Computed values

At the r2SCAN+rVV10 level, the (01-12) facet of potassium niobium selenide (KNbSe2) in #160 (remark: perhaps lowered by a distortion) shows an E_surf of 0.53 J/m^2.
At the r2SCAN level, the (011) facet of CoOsSiP7 in #7 (NSP calculation) (remark: may be polar) shows an E_surf of 1.39 J/m^2.
At the r2SCAN level, the (101) facet of intermetallic NiRhSn4 in #123 (NSP calculation) shows an E_surf of 0.70 J/m^2.
According to r2SCAN, the (010) facet of orthorhombic LiGaS2 has an E_surf of 0.53 J/m^2.
According to r2SCAN+rVV10, the (100) facet of cesium nickel bromide (Cs2NiBr5) in #107 (18.8 Å thin film) (remark: doubtful: it includes the strain energy of another functional's geometry) has an E_surf of 0.20 J/m^2.
At the r2SCAN level, the (0001) facet of rubidium yttrium sulfide (RbY3S4) in #166 shows an E_surf of 0.46 J/m^2.
At the r2SCAN level, the (100) facet of intermetallic La3Pd in #62 (3.6 Å thin film) shows an E_surf of 1.02 J/m^2.
According to r2SCAN, the (110) facet of intermetallic MgPdAu6 in #69 (11.7 Å thin film) has an E_surf of 0.96 J/m^2.
At the r2SCAN level, the (121) surface of LaSeS in Pnma shows an E_surf of 0.57 J/m^2.
At the HSE03 level, the (110) facet of intermetallic PdNi2Al3 in #123 (8.2 Å thin film) (remark: doubtful: it includes the strain energy of another functional's geometry) shows an E_surf of 1.55 J/m^2.
According to r2SCAN, the (211) surface of SO2 in Aea2 has an E_surf of 0.10 J/m^2.
At the r2SCAN level, the (001) surface of Ti2NiB3 in Pmmm (no spin) shows an E_surf of 2.70 J/m^2.
At the r2SCAN level, the (10-11) surface of Hf2ZrCo9 in R-3m shows an E_surf of 2.46 J/m^2.
At the r2SCAN+rVV10 level, the (0001) facet of P2Te2S in #166 shows an E_surf of 0.19 J/m^2.
According to r2SCAN, the (10-11) facet of strontium silver sulfide (SrAg2S2) in #164 (Ag termination above S) has an E_surf of 0.36 J/m^2.
At the r2SCAN level, the (0001) facet of RhBO3 in #182 shows an E_surf of 1.67 J/m^2.
At the PBEsol level, the (201) facet of titanium aluminum antimonide (Ti6AlSb) in #200 shows an E_surf of 1.89 J/m^2.
According to r2SCAN, the (130) facet of Cr3GeC in #63 (Ge termination above 3 Cr) has an E_surf of 1.51 J/m^2.
At the r2SCAN level, the (010) facet of PN2H in #19 (N termination above H) shows an E_surf of 1.58 J/m^2.
According to r2SCAN+rVV10, the (10-10) surface of AsF5 in R32 (remark: perhaps lowered by a distortion) has an E_surf of 0.07 J/m^2.
According to r2SCAN, the (010) facet of sodium aluminum titanium oxide (NaAlTi3O8) in #8 has an E_surf of 0.95 J/m^2.
According to r2SCAN, the (010) surface of YZr2Ga in Cmcm (10.3 Å film) has an E_surf of 0.88 J/m^2.
At the r2SCAN+rVV10 level, the (130) facet of CuHg2Cd8MoTe8Se4 in #8 shows an E_surf of 0.33 J/m^2.
According to r2SCAN+rVV10, the (01-12) surface of delafossite AgInO2 in R-3m has an E_surf of 0.96 J/m^2.